First-principles data

Task: estimate the DFT-r2SCAN result for TlAlSiO4 [Pnma].
Answer: incompressibility K 50.9 GPa